monoclinic HfNTi (C2/m, No. 12) was studied in DFT-r2SCAN, where its mean Bader basin volume (Hf) equals 18.4 Å³, its mean Bader basin volume (Ti) equals 11.8 Å³ and its mean Bader basin volume (N) equals 11.7 Å³.
CeGdSe3 (Pnma) was studied in r2SCAN+rVV10, where its mean Bader basin volume (Ce) equals 20.5 Å³, its mean Bader basin volume (Gd) equals 17.4 Å³ and its mean Bader basin volume (Se) equals 30.7 Å³.
Within DFT-r2SCAN, hexagonal HfNb₃S₆ (P6₃22, No. 182) is found to have a mean Bader basin volume (Hf) of 13.3 Å³, a mean Bader basin volume (Nb) of 13.5 Å³ and a mean Bader basin volume (S) of 22.4 Å³.
tetragonal In₄La₅Sn (P4/mmm, No. 123) was studied in DFT-r2SCAN, where its mean Bader basin volume (La) equals 26.2 Å³, its mean Bader basin volume (In) equals 35.8 Å³ and its mean Bader basin volume (Sn) equals 35.5 Å³.
Within DFT-r2SCAN, orthorhombic Ir₆ScTi₅ (Immm, No. 71) is found to have a mean Bader basin volume (Sc) of 9.5 Å³, a mean Bader basin volume (Ti) of 8.9 Å³ and a mean Bader basin volume (Ir) of 21.3 Å³.
Zr2Au3Ga (Fmmm) was studied in DFT-r2SCAN, where its mean Bader basin volume (Zr) equals 14.5 Å³, its mean Bader basin volume (Au) equals 21.8 Å³ and its mean Bader basin volume (Ga) equals 15.2 Å³.
rhombohedral ScTe₂Y (R3̄m, No. 166) was studied in r2SCAN+rVV10, where its mean Bader basin volume (Y) equals 17.1 Å³, its mean Bader basin volume (Sc) equals 12.8 Å³ and its mean Bader basin volume (Te) equals 39.1 Å³.
Within r2SCAN+rVV10, NaBiSnS3 (P21/m) is found to have a mean Bader basin volume (Na) of 9.5 Å³, a mean Bader basin volume (Bi) of 21.2 Å³, a mean Bader basin volume (Sn) of 25.6 Å³ and a mean Bader basin volume (S) of 31.4 Å³.